{"compound": "titanium tungsten boride (TiWB₂)", "space_group": "Amm2, orthorhombic", "method": "DFT-r2SCAN", "mass density [g/cm^3]": 10.27, "energy relative to competing phases [meV/atom]": 11, "atomisation energy per atom [eV atom⁻¹]": 7.08, "Fermi-level density of states [per eV per atom]": 0.18}
{"compound": "BaCuSiTe₃", "space_group": "Pc, monoclinic", "method": "r2SCAN+rVV10", "mass density [g/cm^3]": 5.46, "energy relative to competing phases [meV/atom]": 14, "atomisation energy per atom [eV atom⁻¹]": 3.90, "expt.": "BaCuSiTe3 (monoclinic): density 5.444 g/cm³ (from X-ray cell)"}
{"compound": "zirconium nitride (Zr₃₁N₃₂)", "space_group": "Pm-3m, cubic", "method": "DFT-r2SCAN", "mass density [g/cm^3]": 7.08, "energy relative to competing phases [meV/atom]": 14, "atomisation energy per atom [eV atom⁻¹]": 7.16, "Fermi-level density of states [per eV per atom]": 0.32}
{"compound": "tungsten osmium silicide (WOsSi₃)", "space_group": "I4mm, tetragonal", "method": "DFT-r2SCAN", "mass density [g/cm^3]": 11.48, "energy relative to competing phases [meV/atom]": 215, "atomisation energy per atom [eV atom⁻¹]": 6.19, "Fermi-level density of states [per eV per atom]": 0.26}